First-principles data

| Formula | Space group | Functional | Result |
|---|---|---|---|
| TaN (11-20) (P-62m)/Sb2Te3 (0001) interface | - | r²SCAN+rVV10 | shortest distance across 3.07 Å |
| Na3Np2S6Zr | C2/m | DFT (r2SCAN) | computed band gap 0.0 eV |